trigonal ordered In$_{0.5}$Ga$_{0.5}$As (P3m1)
functional: GFN1-xTB (tight binding)
volume of the conventional unit cell (8 atoms): 201.7 Å³
volume per atom: 25.22 Å³

monoclinic LuSc$_3$Mn$_4$Si$_4$ (Pm)
functional: r2SCAN+rVV10
volume of the conventional unit cell: 201.0 Å³
number of atoms in the cell: 12
volume per atom: 16.75 Å³

tetragonal Cs$_2$MoOBr$_5$ (I4mm)
functional: CHGNet 0.3.0 (machine-learned potential)
volume of the conventional unit cell: 667.2 Å³
number of formula units Z: 2

monoclinic ZnGePAs (Cc)
functional: MACE-MPA-0 (machine-learned potential)
volume of the conventional unit cell (Z = 4): 350.2 Å³

ZrPtGe2 (Pmn21)
functional: PET-OMAD-S (machine-learned potential)
volume of the conventional unit cell (8 atoms): 138.7 Å³

cubic SbRh$_3$ (Pm$\bar{3}$m)
functional: vdW-DF3-opt2
volume of the conventional unit cell: 60.83 Å³
number of formula units Z: 1
volume per atom: 15.21 Å³

cubic LaCuO$_3$
functional: LDA
volume of the conventional unit cell: 54.22 Å³
number of atoms in the cell: 5

orthorhombic In$_2$GaAs$_3$ (Imm2)
functional: GGA-PBE
volume of the conventional unit cell: 330.9 Å³
number of formula units Z: 2

CaP4 (P21/c)
functional: r²SCAN
volume of the conventional unit cell: 231.8 Å³
number of formula units Z: 2
volume per atom: 23.18 Å³

rocksalt rubidium fluoride (Fm$\bar{3}$m)
functional: GGA-PBEsol
volume of the conventional unit cell (Z = 4): 176.5 Å³

tetragonal Ag2BeI4 (I-42m)
functional: GGA-PBEsol
volume of the conventional unit cell: 467.2 Å³
number of atoms in the cell: 14

Pd2Au3Sn8 (P2/m)
functional: r²SCAN
volume of the conventional unit cell (Z = 1): 308.5 Å³